Within the study of adsorption in HSE06 (starting from r²SCAN's structures), the (001) surface of Al1 Cu1 S4 Zn2 (P-42m, no. 111) is found to have a CO adsorption energy (HSE06) of -0.16 eV.